{"formula": "Zr-W compound Zr₃W₂", "sg": "I4/mmm", "case": "in the unit cell of Ta₃W₂", "xc": "r²SCAN-L", "density of states within about 0.2 eV of the Fermi level [states/eV per atom]": 1.444}
{"formula": "niobium germanide NbGe₂", "sg": "P3₂12", "case": "vanadium atom occupying a Nb lattice site, 1/9 substitution", "xc": "HSE06 hybrid DFT", "substitution energy [eV]": 0.85}
{"formula": "potassium sodium phosphide KNa₂P", "sg": "Pmmn", "case": "+1.5% (001) biaxial strain, out-of-plane dimension fixed", "xc": "DFT (PBEsol)", "lowest optical phonon at the zone centre (negative if imaginary) [cm⁻¹]": 47.78}
{"formula": "clinopyroxene ZnSiO₃", "sg": "C2/c", "case": "evaluated at temperature T = 300 K", "xc": "r2SCAN meta-GGA", "median free path (heat carriers) [nm]": 5.6, "median speed (heat carriers) [km/s]": 3.0, "median lifetime (heat carriers) [ps]": 2.1}